monoclinic ordered In2Se0.5S2.5 (space group Cm)
functional: r²SCAN+D3(BJ)
cell volume: 467.8 Å³
number of atoms in the cell: 20